{"formula": "Ge₄Sc₃Y", "sg": "No. 8", "xc": "DFT-PBEsol", "volume of the conventional unit cell [Å³]": 312.0, "number of formula units Z": 2}
{"formula": "Na₈Sn₃", "sg": "No. 166", "xc": "DFT-r2SCAN", "volume of the conventional unit cell (hexagonal axes) [Å³]": 902.2, "number of atoms in the cell": 33}
{"formula": "Cd₂MgSTe₂", "sg": "No. 5", "xc": "DFT-PBEsol", "volume of the conventional unit cell (Z = 2) [Å³]": 324.1}
{"formula": "CaF2-type nickel disilicide", "xc": "vdW-DF3-opt2", "volume of the conventional unit cell (12 atoms) [Å³]": 159.2}
{"formula": "B₆Mo₂Sc", "sg": "No. 191", "xc": "DFT-PBEsol", "volume of the conventional unit cell [Å³]": 79.19, "number of formula units Z": 1, "volume per atom [Å³]": 8.799}
{"formula": "Ag2SrSnSe4", "sg": "I-42m", "xc": "WC", "volume of the conventional unit cell (Z = 2) [Å³]": 422.2}
{"formula": "BeOs₂Ta", "sg": "No. 225", "xc": "DFT-PBE", "volume of the conventional unit cell [Å³]": 226.1, "number of formula units Z": 4}
{"formula": "Rb2NbBr2I4", "sg": "C2/m", "xc": "DFT-r2SCAN", "volume of the conventional unit cell [Å³]": 707.4, "number of formula units Z": 2}
{"formula": "B₄MoRe₂", "sg": "No. 71", "xc": "DFT-r2SCAN", "volume of the conventional unit cell (14 atoms) [Å³]": 133.3, "volume per atom [Å³]": 9.523}
{"formula": "Hf₂SeTe₇W₂", "sg": "No. 156", "xc": "rev-vdW-DF2", "volume of the conventional unit cell [Å³]": 322.0, "number of formula units Z": 1}
{"formula": "As₂In₄NSb", "sg": "No. 6", "xc": "r2SCAN+D3(BJ)-ATM", "volume of the conventional unit cell [Å³]": 206.2, "number of formula units Z": 1}
{"formula": "AlMnMo", "sg": "No. 107", "xc": "DFT-PBEsol", "volume of the conventional unit cell (Z = 2) [Å³]": 79.44}
{"formula": "AuInSe₂", "sg": "No. 140", "xc": "DFT (LDA)", "volume of the conventional unit cell (16 atoms) [Å³]": 339.3}
{"formula": "Bi₃KNi₂Zr₂", "sg": "No. 164", "xc": "DFT-r2SCAN", "volume of the conventional unit cell (Z = 1) [Å³]": 204.0, "volume per atom [Å³]": 25.50}
{"formula": "CN₂OSr₂", "sg": "No. 62", "xc": "DFT-r2SCAN", "volume of the conventional unit cell (Z = 4) [Å³]": 407.3}
{"formula": "In₇Ni₄Rh₂Sn", "sg": "No. 6", "xc": "PET-OMat-S (machine-learned potential)", "volume of the conventional unit cell [Å³]": 274.3, "number of atoms in the cell": 14, "volume per atom [Å³]": 19.59}
{"formula": "Fr2NaH3", "sg": "I4/mmm", "xc": "LDA+SOC", "volume of the conventional unit cell [Å³]": 288.1, "number of formula units Z": 2, "volume per atom [Å³]": 24.01}
{"formula": "Sr2Ti2SnO8", "sg": "C2/m", "xc": "LC-ωPBE", "volume of the conventional unit cell (26 atoms) [Å³]": 358.0}
{"formula": "Ir₂Ta", "sg": "No. 65", "xc": "DFT-r2SCAN", "volume of the conventional unit cell (Z = 4) [Å³]": 182.6, "volume per atom [Å³]": 15.22}
{"formula": "ordered CdS₀.₃₇₅Se₀.₆₂₅", "sg": "No. 12", "xc": "DFT-PBE", "volume of the conventional unit cell [Å³]": 717.3, "number of atoms in the cell": 32, "volume per atom [Å³]": 22.42}
{"formula": "B2 potassium iodide", "xc": "r2SCAN+rVV10", "volume of the conventional unit cell (2 atoms) [Å³]": 76.12, "volume per atom [Å³]": 38.06}
{"formula": "SSeSn", "sg": "No. 160", "xc": "DFT-PBEsol", "volume of the conventional unit cell (hexagonal axes, Z = 12) [Å³]": 892.2}
{"formula": "PS₅TaTl", "sg": "No. 12", "xc": "r2SCAN+rVV10", "volume of the conventional unit cell [Å³]": 776.6, "number of formula units Z": 4}
{"formula": "K₂SnZn", "sg": "No. 194", "xc": "r2SCAN+rVV10", "volume of the conventional unit cell (Z = 2) [Å³]": 260.9}